First-principles data

DFT (r2SCAN) run on W2Re2Al3 intermetallic [I4/mmm] finished: cell volume = 205.4 Å³, number of formula units Z = 2
PET-OMat-S (machine-learned potential) run on CaRhF6 [R-3] finished: cell volume (hexagonal axes, 24 atoms) = 394.5 Å³, volume per atom = 16.44 Å³
DFT (r2SCAN) run on Au4Mg3 [Immm] finished: cell volume (14 atoms) = 245.1 Å³
HSE06+D3 run on TaBS [P-3m1] finished: cell volume = 79.14 Å³, number of formula units Z = 2
rVV10 run on In2Sb2SeSTe4 [P2/m] finished: cell volume = 306.3 Å³, number of formula units Z = 1
hybrid DFT (HSE06) run on Ti5Ir intermetallic [P4/mmm] finished: cell volume = 98.01 Å³, number of formula units Z = 1
DFT (r2SCAN) run on Ga5AlSb2As4 [P1] finished: cell volume (12 atoms) = 296.6 Å³
r2SCAN+rVV10 run on PdGa2I4Br2Cl2 [C2/m] finished: cell volume = 740.3 Å³, number of formula units Z = 2
BLYP run on Rh7Au intermetallic [Fm-3m] finished: cell volume (32 atoms) = 492.5 Å³
PBE+U run on MnV2P2O10 [Fdd2] finished: cell volume (120 atoms) = 1340 Å³
DFT (r2SCAN) run on BaWN3 [C2/m] finished: cell volume = 337.6 Å³, number of formula units Z = 4
DFT-PBEsol run on Mg4ZnSe5 (magnesium zinc selenide) [R3m] finished: cell volume (hexagonal axes) = 760.8 Å³, number of formula units Z = 3